rhombohedral LaScAu$_{4}$In$_{2}$ [R-3m]
functional: r2SCAN
bare intraband plasma frequency ħω_p: 4.57 eV
smallest eigenvalue of the unscreened plasma frequency tensor: 4.39 eV
lowest bulk plasmon energy: 11.46 eV
plasmonic figure of merit −ε′/ε″ at 633 nm: 0.84
percentage of solar radiation absorbed by an opaque slab: 33 %
luminous transmittance T$_{lum}$ for a 10 nm thin film: 34 %